Simulation summary

compound & symmetry & case & method & remark & result \\
\hline
SnSbTe3 & P-1 & neutral Sb-on-Sn antisite, 30-atom cell & HSE06 & - & electronic DOS in a window of about ±0.4 eV centered on the Fermi energy 0.342 states/eV per atom \\
AlMoNiTi & Cmm2 & - & HISS & - & electronic DOS in a window of about ±0.4 eV centered on the Fermi energy 0.531 states/eV per atom \\
AsGeRu2Sr & Cm & - & rSCAN & - & electronic DOS in a window of about ±0.4 eV centered on the Fermi energy 0.452 states/eV per atom \\
Ir3Cu & C2/m & neutral Ir vacancy (next to 4 Cu and 8 Ir), 36-atom cell & LDA & - & electronic DOS in a window of about ±0.4 eV centered on the Fermi energy 0.997 states/eV per atom \\
Mo2NbRu4Si5 & I4/mmm & - & PBEsol & - & electronic DOS in a window of about ±0.4 eV centered on the Fermi energy 0.501 states/eV per atom; Hill shear modulus 90.10 GPa; Young's modulus (Voigt–Reuss–Hill average) 242.2 GPa; elastic stiffness constant C11 378.1 GPa; elastic stiffness constant C12 198.2 GPa; elastic stiffness constant C13 193.8 GPa \\
GaPd2RhSc4 & R-3m & Ag_Pd, 1 in 8 & HSEsol & - & electronic DOS in a window of about ±0.4 eV centered on the Fermi energy 0.430 states/eV per atom \\
Hf2GeSb & R3m & Pb substituting for Sb, 1 in 13 & PBEsol & - & electronic DOS in a window of about ±0.4 eV centered on the Fermi energy 0.546 states/eV per atom \\
I12RuY7 & R-3 & Br_I (site 1 of 2), 1 in 24 & PBEsol & - & electronic DOS in a window of about ±0.4 eV centered on the Fermi energy 0.524 states/eV per atom; spin polarization P close to the Fermi level -5.05 %; largest on-site spin moment 0.069 Bohr magnetons \\
CoV & P2/m & - & HSE06 & - & electronic DOS in a window of about ±0.4 eV centered on the Fermi energy 0.309 states/eV per atom; highest Gamma-point phonon wavenumber of the calculated cell 317.8 cm⁻¹ \\
NbFe4Pd & F-43m & neutral Fe-on-Pd antisite, 24-atom cell & HISS & - & electronic DOS in a window of about ±0.4 eV centered on the Fermi energy 0.513 states/eV per atom; spin polarization P close to the Fermi level -26.84 %; total spin magnetic moment of the cell 42.33 Bohr magnetons; largest on-site spin moment 3.505 Bohr magnetons \\
CrVW6 & Pmmn & 2 + 2 superlattice & AM05 & - & electronic DOS in a window of about ±0.4 eV centered on the Fermi energy 0.531 states/eV per atom \\
PuTl3 & Pm-3m & +1.5% biaxial strain in the (111) plane & LDA & - & electronic DOS in a window of about ±0.4 eV centered on the Fermi energy 1.785 states/eV per atom; largest on-site spin moment 5.275 Bohr magnetons; E(ε) − E(0) 4.330 meV atom⁻¹; ⟨σ∥⟩ (tension positive) 1.790 GPa \\
Pb2Rh & I4/mcm & - & HSE06 & - & electronic DOS in a window of about ±0.4 eV centered on the Fermi energy 0.449 states/eV per atom \\
Mo2S8Sn & C2/m & - & rev-vdW-DF2 & - & electronic DOS in a window of about ±0.4 eV centered on the Fermi energy 0.451 states/eV per atom \\
Mo2NbReSe8 & Pmm2 & - & rev-vdW-DF2 & - & electronic DOS in a window of about ±0.4 eV centered on the Fermi energy 0.444 states/eV per atom \\
NiPt2Ti3 & P21/m & - & r²SCAN & doubtful: it relaxed to a cell whose proportions differ from the given one's by over 8% & electronic DOS in a window of about ±0.4 eV centered on the Fermi energy 0.770 states/eV per atom \\